| Formula | Space group | Case | Method | Remark | Highest zone-center phonon [cm-1] |
|---|---|---|---|---|---|
| SnZnAg2S4 | I-42m, No. 121 | under biaxial strain of +1% in the (110) plane | LDA | without LO-TO splitting | 329 |